Calculated properties

| formula | space group | case | functional | result |
|---|---|---|---|---|
| wurtzite-derived zinc titanium nitride | - | (010) face, top layer ZnTiN2, then ZnTiN2, pattern: 2 of 2 that end so | r2SCAN meta-GGA | displacement of surface nitrogen atoms away from the middle of the slab -0.04 angstrom; displacement of surface zinc atoms away from the middle of the slab -0.29 angstrom; displacement of surface titanium atoms away from the middle of the slab 0.00 angstrom |
| Fe2Co2Ge | R-3m, rhombohedral | (01-15) face, top layer Fe2Co2Ge, then Fe2Co2Ge | r2SCAN meta-GGA | displacement of surface cobalt atoms away from the middle of the slab -0.07 angstrom; displacement of surface iron atoms away from the middle of the slab -0.03 angstrom; displacement of surface germanium atoms away from the middle of the slab 0.14 angstrom |
| Ca3InN3 | Cmcm, orthorhombic | (010) face, top layer Ca, then Ca2N3 | r2SCAN meta-GGA | displacement of surface calcium atoms away from the middle of the slab 0.24 angstrom |
| La2(HPO3)3·H2O | C2/c | (001) surface, ending in H over O | r2SCAN meta-GGA | displacement of surface hydrogen atoms away from the middle of the slab 0.09 angstrom |